compound  symmetry  functional  remark  result
Nb4CrN5  No. 139  r²SCAN  not the ground state  cell volume V 209.0 Å³; number of atoms in the cell 20
Cs3MgF5  I4/mcm  r²SCAN  -  conventional cell volume 801.4 Å³; number of atoms in the cell 36
Ag2ZnCl4  No. 39  GGA-PBEsol  -  volume of the unit cell 687.2 Å³; number of atoms in the cell 28; volume per atom 24.54 Å³
Sr6SiGeO2  No. 44  BLYP+D3(BJ)  -  cell volume 503.0 Å³; number of formula units Z 2